We ran r2SCAN meta-GGA on GeSiON2 (space group P21) and found that its high-frequency dielectric constant ε_∞ is 3.48, its ionic contribution to the dielectric constant is 2.98, its refractive index (RI) is 1.87, its Δn is 0.108, its reflectance in the transparent region below the gap is 0.091 and its electronic polarizability α_e is 6.92 Å³ per formula unit.
We ran HSE06 hybrid DFT on NiTa2O6 (space group P321) and found that its high-frequency dielectric constant ε_∞ is 4.92, its refractive index (RI) is 2.22, its Δn is 0.099, its reflectance in the transparent region below the gap is 0.143 and its electronic polarizability α_e is 13.3 Å³ per formula unit.
We ran r2SCAN+U and HSE06 on weberite-type Ag2MgCrF7 (space group Imma) (remark: has imaginary modes) and found that its high-frequency dielectric constant ε_∞ is 2.46, its refractive index (RI) is 1.57, its Δn is 0.011, its reflectance in the transparent region below the gap is 0.049, its electronic polarizability α_e is 11.2 Å³ per formula unit and its highest polar LO phonon frequency is 632 1/cm.
We ran HSE06 hybrid DFT on monoclinic Fe(AsF3)2(AsF6)2 (space group No. 14) and found that its high-frequency dielectric constant ε_∞ is 2.11, its refractive index (RI) is 1.45, its Δn is 0.006, its reflectance in the transparent region below the gap is 0.034 and its electronic polarizability α_e is 20.2 Å³ per formula unit.
When orthorhombic ScGaO3 (space group No. 33) is calculated with r2SCAN meta-GGA, the high-frequency dielectric constant ε_∞ is 4.03, the lowest optical phonon frequency at Γ is 82 1/cm, the ω_max(Γ) with LO–TO splitting is 783 1/cm and the mean infrared-active phonon frequency is 238 1/cm.
We ran HSE06 hybrid DFT on rhombohedral calcium zirconium borate (CaZr(BO3)2) (space group No. 148) and found that its high-frequency dielectric constant ε_∞ is 3.14, its refractive index (RI) is 1.77, its Δn is 0.128, its reflectance in the transparent region below the gap is 0.078 and its electronic polarizability α_e is 11.3 Å³ per formula unit.
We ran r2SCAN0 on cubic silver molybdate (Ag2MoO4) (space group No. 227) and found that its high-frequency dielectric constant ε_∞ is 3.99.
We ran PBEsol+U on monoclinic Cu5MnF12 (space group No. 12) and found that its high-frequency dielectric constant ε_∞ is 3.02, its ionic contribution to the dielectric constant is 4.03, its refractive index (RI) is 1.74, its Δn is 0.133, its reflectance in the transparent region below the gap is 0.073 and its electronic polarizability α_e is 20.2 Å³ per formula unit.
We ran HSE06 hybrid DFT on FeOCl-type titanium nitride iodide and found that its high-frequency dielectric constant ε_∞ is 8.12, its refractive index (RI) is 2.85, its Δn is 0.850, its reflectance in the transparent region below the gap is 0.231 and its electronic polarizability α_e is 10.5 Å³ per formula unit.
When monoclinic Ca6Co3FeO12 (space group No. 5) is calculated with HSE06 hybrid DFT, the high-frequency dielectric constant ε_∞ is 4.53, the refractive index (RI) is 2.13, the Δn is 0.327, the reflectance in the transparent region below the gap is 0.130 and the electronic polarizability α_e is 31.8 Å³ per formula unit.
When monoclinic B2P2O7F2 (space group No. 5) is calculated with r2SCAN meta-GGA, the high-frequency dielectric constant ε_∞ is 2.31, the lowest optical phonon frequency at Γ is 80 1/cm and the ω_max(Γ) with LO–TO splitting is 1322 1/cm.
We ran HSE06 hybrid DFT on H14SiC4N2F6 (space group P-1) and found that its high-frequency dielectric constant ε_∞ is 2.11, its refractive index (RI) is 1.45, its Δn is 0.024, its reflectance in the transparent region below the gap is 0.034 and its electronic polarizability α_e is 13.7 Å³ per formula unit.
We ran r2SCAN meta-GGA on monoclinic Ba5Ta2O9(O2) (space group No. 15) (remark: has imaginary modes) and found that its high-frequency dielectric constant ε_∞ is 3.90, its refractive index (RI) is 1.98, its Δn is 0.039, its reflectance in the transparent region below the gap is 0.107, its electronic polarizability α_e is 34.3 Å³ per formula unit and its highest polar LO phonon frequency is 810 1/cm.
We ran HSE06 hybrid DFT on tetragonal CoFeAlO4 (space group No. 91) and found that its high-frequency dielectric constant ε_∞ is 4.21, its refractive index (RI) is 2.05, its Δn is 0.006, its reflectance in the transparent region below the gap is 0.119 and its electronic polarizability α_e is 8.75 Å³ per formula unit.
We ran HSE06 hybrid DFT on half-Heusler TiNiSn (space group F-43m) and found that its high-frequency dielectric constant ε_∞ is 20.7, its refractive index (RI) is 4.55, its Δn is 0.000, its reflectance in the transparent region below the gap is 0.409 and its electronic polarizability α_e is 10.7 Å³ per formula unit.
We ran HSE06 hybrid DFT on Ge2ON2 (space group Imm2) and found that its high-frequency dielectric constant ε_∞ is 3.69, its refractive index (RI) is 1.92, its Δn is 0.139, its reflectance in the transparent region below the gap is 0.099 and its electronic polarizability α_e is 7.78 Å³ per formula unit. In the lab, Ge2ON2 (phase not stated) shows a refractive index of 1.8 (film, GeO2 layer nitrided by long ammonia anneal).